Simulation summary

* Li1 Pt2 (space group Fd-3m): PBE volume of the unit cell 410.6 Å³, number of atoms in the cell 24, volume per atom 17.11 Å³
* Ir1 Nb1 Ti2 (space group P42/mmc): SevenNet-l3i5 (machine-learned potential) unit cell volume (Z = 2) 131.0 Å³
* Au2 Fe4 Pt1 (space group Cmmm): EAM (force field) conventional cell volume 184.5 Å³, number of atoms in the cell 14
* Au5 Ba2 Ga2 (space group P4/mmm): r²SCAN volume of the conventional unit cell 220.3 Å³, number of atoms in the cell 9
* Ca1 N1 Pt1 (space group P42/mmc): r2SCAN-L unit cell volume (6 atoms) 101.6 Å³, volume per atom 16.93 Å³
* In5 N6 Sc1 (space group Cm): PBE unit cell volume 388.0 Å³, number of atoms in the cell 24, volume per atom 16.17 Å³
* 1T-HfS2: PET-OMat-S+D3(BJ) (machine-learned potential) conventional cell volume (3 atoms) 64.49 Å³
* PtPd2Te3Se3 (space group P3m1): r²SCAN unit-cell volume (Z = 1) 205.3 Å³